Calculated properties

MACE-MPA-0 (machine-learned potential) run on monoclinic ordered Zr0.5Ti0.5MnCo (space group Pc, No. 7) finished: bulk modulus K = 128 GPa
PBEsol run on Rb2Li2TeSe (space group Imma) finished: bulk modulus K = 20 GPa
r²SCAN run on La4As3O4 (space group Amm2) finished: bulk modulus K = 73 GPa
r²SCAN run on cubic Ti-Ta-W compound TiTaW2 (space group F-43m, No. 216) finished: bulk modulus K = 231 GPa
r²SCAN run on monoclinic Cu-Ag compound Cu3Ag (space group C2/m, No. 12) finished: bulk modulus K = 139 GPa
r²SCAN run on RbGeH (space group P21/m) finished: bulk modulus K = 17 GPa
r2SCAN+rVV10 run on RbBaPS4 (space group Pnma) finished: bulk modulus K = 24 GPa
r²SCAN run on rhombohedral Mg-Rh-Ga compound Mg3Rh2Ga2 (space group R-3m, No. 166) finished: bulk modulus K = 92 GPa